DFT results

In3ZnLaBa (P3m1) was studied in r2SCAN, where its ρ equals 6.326 g/cm³, its ⟨dNN⟩ equals 3.059 Å, its lattice parameter a equals 4.926 Å, its c-axis length equals 8.571 Å, its average nearest-neighbor distance around Zn (CN = 7) equals 3.047 Å and its average nearest-neighbor distance around In (CN = 7) equals 3.209 Å. Within r2SCAN, Sc2YN3 (Immm) is found to have a ρ of 4.89 g/cm³, an energy above the lowest-energy combination of other phases of 63 meV atom⁻¹ and a cohesive energy of 6.46 eV per atom. Li2TaO4H (I-4) was studied in r2SCAN, where its ρ equals 5.60 g/cm³, its energy above the lowest-energy combination of other phases equals 52 meV atom⁻¹ and its cohesive energy equals 5.52 eV per atom. Y2PtSi2 (C2/m) was studied in r2SCAN, where its ρ equals 7.13 g/cm³, its energy above the lowest-energy combination of other phases equals 15 meV atom⁻¹, its cohesive energy equals 5.77 eV per atom and its electronic density of states at the Fermi level N(EF) equals 0.49 per eV per atom. amorphous Hf64Si20Zr16 oxynitride with 12% N was studied in r²SCAN+rVV10 (remark: a learned potential made the glass), where its mass density equals 7.58 g/cm³. Within r2SCAN, Ti2Na6O7 (P2/c) is found to have a ρ of 2.73 g/cm³, an energy above the lowest-energy combination of other phases of 24 meV atom⁻¹ and a cohesive energy of 4.81 eV per atom. amorphous Co-Nb-Fe-Si (16 at.% Nb, 6 at.% Fe and 5 at.% Si, balance Co) was studied in r2SCAN (remark: a learned potential made the glass; some cells are partly ordered), where its mass density equals 8.62 g/cm³. amorphous S-Sb (19 at.% Sb, balance S) was studied in r²SCAN+rVV10, where its mass density equals 2.985 g/cm³ and its average bond length equals 2.300 Å.